At the DFT (PBEsol) level, C4Si3W (Amm2) (-3% biaxial strain in the (001) plane) shows a cell volume per atom of 10.7 Å^3/atom.
At the r2SCAN meta-GGA level, Ti6CuBi2 (P-62m) shows a N(EF) with SOC of 0.69 per eV per atom.
At the HSE06 with spin–orbit coupling level, mobile holes (h⁺) in MgN2Zr (R-3m) shows a Seebeck coefficient at 600 K and a carrier concentration of 1e+18 cm⁻³ of 712 uV/K, a Seebeck coefficient at 600 K and a carrier concentration of 1e+19 cm⁻³ of 514 uV/K, a Seebeck coefficient at 600 K and a carrier concentration of 1e+20 cm⁻³ of 318 uV/K and a Seebeck coefficient at 600 K and a carrier concentration of 1e+21 cm⁻³ of 134 uV/K.
According to r2SCAN with spin–orbit coupling, HgC12N6H8Br2 (P-1) (remark: The undoped crystal's own electrons and holes change the coefficient by 10 μV/K or more up to 10¹⁸ per cm³ at 900 K, and the second set's often at heavier doping and lower temperature too. Those values hang on the gap, and on giving electrons and holes the same relaxation time. r2SCAN usually makes a gap too narrow. HSE06 gives these bands a gap of 2.51 eV) has an intrinsic thermopower at 900 K of 357 uV/K.
At the r2SCAN with spin–orbit coupling level, electron transport in AsCa4OSb (I4mm) shows a maximum power factor per unit relaxation time (PF/τ) for Seebeck magnitudes ≥ 100 μV/K at 600 K of 7.7 ×10¹⁰ W/(m K² s) and a maximum power factor per unit relaxation time (PF/τ) for Seebeck magnitudes ≥ 100 μV/K at 900 K of 15 ×10¹⁰ W/(m K² s).
According to r2SCAN+rVV10, the interface between Ru(0001) and B-terminated ReB2(0001) has a work of separation of 4.15 J m⁻², a metal–substrate work of adhesion Wa (not exceeding 2σ_metal) of 4.15 J m⁻², a contact angle (CA) of 74 ° and an equilibrium interface separation deq of 1.81 Å.
According to r2SCAN meta-GGA, a (213)-oriented surface of Ge2Si (I4/mmm) has a γ_surf of 1.12 J m⁻².
At the r2SCAN meta-GGA level, a neutral Cu-on-Sb antisite (4-fold site) in LaCuPdSb2 (P4/nmm) (40-atom cell) shows an electronic density of states near the Fermi level (within about 0.4 eV) of 0.400 states/eV per atom.
At the r2SCAN+rVV10 level, Ba2Nb5O9(001) [P4/mmm]/AlSb(110) [F-43m] (remark: this method failed a lab check: work of separation) shows a work of separation of 0.674 J m⁻².
At the r2SCAN meta-GGA level, Au2MgPd6 (C2/m) shows a principal EFG component Vzz at the Mg site of 0.14 ×10²¹ V/m², an electric field gradient asymmetry η at the magnesium nucleus of 0.92, a magnitude of e²qQ/h at the Mg site of 0.689 MHz and a highest ν_NQR(Mg) of 0.185 MHz.
According to r2SCAN meta-GGA, ordered Hf0.5Zr0.5Ag3 (Pmm2) has an imaginary part of the dielectric constant due to interband transitions at 3 eV of 9.7 and an imaginary part of the dielectric constant due to interband transitions at 5 eV of 8.8.
According to r2SCAN meta-GGA, La3MgSn12 (P4/mmm) has an imaginary part of the dielectric constant due to interband transitions at 3 eV of 12 and an imaginary part of the dielectric constant due to interband transitions at 5 eV of 5.3.
According to r2SCAN+rVV10, a (0001)-oriented surface of Cl2NiSe2W (P3m1) has a γ_surf of 0.15 J m⁻².
According to r2SCAN meta-GGA, La2Pt9Sr (R-3m) has a mean imaginary dielectric constant ε₂ due to interband transitions at wavelengths of 800 to 2500 nm of 41.
According to r2SCAN+rVV10, amorphous Ge42Se58 (remark: a learned potential made the glass; its conductivities tend to be high) has a Cahill–Pohl κ_min at room temperature of 0.31 W/(m K), a Cahill–Pohl κ_min(T → ∞) of 0.32 W/(m K), a longitudinal acoustic velocity of 2.51 km/s and a transverse sound velocity of 1.39 km/s.
According to r2SCAN meta-GGA, Li2O4SrZr (I-42m) has a cell volume per atom of 12.7 Å^3/atom.
According to HSE06 hybrid DFT, AsLi2Se4Tl (I-42m) has a cell volume per atom of 25.9 Å^3/atom.
At the r2SCAN meta-GGA level, ordered HgSe0.75S0.25 (Amm2) (-1.5% uniaxial strain along [010]) shows a longest S–neighbour distance in the first coordination sphere of 2.642 Å and an avg. transverse strain εT of 0.507 %.
According to HSE06 hybrid DFT, a (11-20)-oriented surface of La2NiPdSb2 (P-6m2) (9.0 Å film) has a surface IP of 4.02 eV.
At the r2SCAN meta-GGA level, K2CmF6 (Immm) shows a fluorine 2p occupation number per atom of 5.6 and a fluorine 2p band centre (filled states only, valence band top at zero) of -2.10 eV.
According to r2SCAN+rVV10, C7H7NO2S (P21/c) has a cell volume per atom of 9.9 Å^3/atom.
At the BEEF-vdW level, Cd2PtO4 (Cmmm) shows an E_form of -0.88 eV/atom.
At the r2SCAN with spin–orbit coupling level, mobile holes (h⁺) in BaPd (Cmcm) (remark: The undoped crystal's own electrons and holes change the coefficient by 10 μV/K or more up to 10²⁰ per cm³ at 300 K, up to 10²¹ at 600 K and up to 10²¹ at 900 K, and the second set's often at heavier doping and lower temperature too. Those values hang on the overlap, and on giving electrons and holes the same relaxation time) shows a Seebeck coefficient at 900 K and a carrier concentration of 1e+18 cm⁻³ of 6 uV/K, a Seebeck coefficient at 900 K and a carrier concentration of 1e+19 cm⁻³ of 7 uV/K, a Seebeck coefficient at 900 K and a carrier concentration of 1e+20 cm⁻³ of 17 uV/K and a Seebeck coefficient at 900 K and a carrier concentration of 1e+21 cm⁻³ of 60 uV/K.
At the HSE06 hybrid DFT level, S on O's site next to a vacancy of Hf in monoclinic HfO2 (P21/c) (remark: the host may rearrange around S_O–v_Hf(+4); S_O–v_Hf can rearrange into a lower defect; the host may rearrange around v_Hf(0)) shows an association energy (S_O^{4+} + V_Hf^{0} ⇌ (S_O–V_Hf)^{4+}, isolated defects minus complex) of 8.79 eV.